Calculated properties

At the PBEsol level, the V-Ru compound V₃Ru (Pm-3n, no. 223) (same cell size and shape as V₃Co) (remark: doubtful: the average over energy may be far from the value at the Fermi level itself, and can even change the other way) shows a mean density of states in a window of roughly ±0.2 eV centred on E_F of 0.768 states/eV per atom.

According to PBEsol, Sr₂CrO₃H (Immm, no. 71) (remark: not the ground state) has a mean density of states in a window of roughly ±0.2 eV centred on E_F of 0.209 states/eV per atom, a spin polarization near E_F of 98.15 %, an isotropic shear modulus μ (Hill approximation) of 72.87 GPa, a VRH Young's modulus of 182.1 GPa, a largest local spin magnetic moment μ_spin of 2.256 Bohr magnetons and a Poisson's ratio from the Hill-averaged bulk and shear moduli of 0.249.

According to vdW-DF3-opt1, LaV₂Si₂C (P4/mmm, no. 123) has a mean density of states in a window of roughly ±0.2 eV centred on E_F of 0.611 states/eV per atom.

At the OFR2 level, CoPdZn₂N (cobalt palladium zinc nitride) (P4/mmm, no. 123) shows a mean density of states in a window of roughly ±0.2 eV centred on E_F of 0.544 states/eV per atom.

At the rVV10 level, Hf₂PS₂ (R-3m, no. 166) shows a mean density of states in a window of roughly ±0.2 eV centred on E_F of 0.336 states/eV per atom, an isotropic shear modulus μ (Hill approximation) of 31.20 GPa, a VRH Young's modulus of 78.39 GPa, a single-crystal elastic constant C11 of 158.2 GPa, a single-crystal elastic constant C12 of 40.30 GPa and a single-crystal elastic constant C13 of 20.05 GPa.

According to WC, CoPt₃GeSi₃ (Pm, no. 6) (ε_biax = -2.4% in the (010) plane, all other strains zero) has a mean density of states in a window of roughly ±0.2 eV centred on E_F of 0.263 states/eV per atom.

At the r2SCAN level, Ir2CoCuAl4 (C222) shows a mean density of states in a window of roughly ±0.2 eV centred on E_F of 0.279 states/eV per atom, a spin polarization near E_F of -77.88 % and a largest local spin magnetic moment μ_spin of 1.584 Bohr magnetons.

According to vdW-DF3-opt1, Ca5Ga4Pb (P4/mmm) has a mean density of states in a window of roughly ±0.2 eV centred on E_F of 0.450 states/eV per atom.